DFT results

Compound & Symmetry & Functional & Remark & Result \\
\hline
RbCuCl$_{2}$F & I4/mcm & HSE & - & theoretical electronic band gap 3.42 eV \\
AcBiO2Se & I4mm & r²SCAN & without LO-TO splitting & ω$_{max}$(Γ) 416 1/cm \\
Cs$_{2}$PbHgCl$_{6}$ & P2$_{1}$/m & r²SCAN+rVV10 & - & calculated density 4.68 g/cm³; signed distance to the hull of all other phases (positive above) 8 meV/atom; cohesive energy E$_{c}$ 2.99 eV/atom \\
TiMo3 & Cmmm & PET-OMat-S (machine-learned potential) & - & lowest ω$_{opt}$(Γ) (< 0 if imaginary) 101.2 1/cm \\